Formula & Symmetry & Theory & Vibrational entropy (50 K) [J/(mol K)] & Vibrational entropy (100 K) [J/(mol K)] & Vibrational entropy (200 K) [J/(mol K)] & Vibrational entropy (298 K) [J/(mol K)] & Vibrational entropy (600 K) [J/(mol K)] & Vibrational entropy (1000 K) [J/(mol K)] \\
\hline
Fe1 Ge3 Pr1 & I4mm, No. 107 & r2SCAN meta-GGA & 19.5 & 63.5 & 132.0 & 178.0 & 262.5 & 325.5 \\
Ba4 Ni1 O6 & R$\bar{3}$c, No. 167 & r2SCAN+U & 32 & 95 & 209 & 297 & 474 & 610 \\